DFT results

r2SCAN meta-GGA gives CrCo5P in P4/mmm, No. 123 a spectral extent of optical hyperbolicity of 0.00 eV and an absorptive part ε_2 of the interband dielectric function averaged from 800 to 2500 nm of 52. r2SCAN+rVV10 gives CaSnSe2F in P4/nmm, No. 129 an electronic DOS at the Fermi energy of 0.12 per eV per atom. HSE06 hybrid DFT gives a complex of substitutional gallium and interstitial nickel in c-Si (remark: shallow levels aren't counted) a highest thermodynamically stable charge state of 0 e and a min. stable charge state of -1 e. r2SCAN meta-GGA predicts that YGa2Bi in P4/mmm, No. 123 has an ε_2 at 0.5 eV excluding the intraband (Drude) term of 140, an ε_2 at 0.75 eV excluding the intraband (Drude) term of 95, an ε_2 at 1 eV excluding the intraband (Drude) term of 56, an ε_2 at 1.25 eV excluding the intraband (Drude) term of 44, an ε_2 at 1.5 eV excluding the intraband (Drude) term of 37 and an ε_2 at 2 eV excluding the intraband (Drude) term of 27.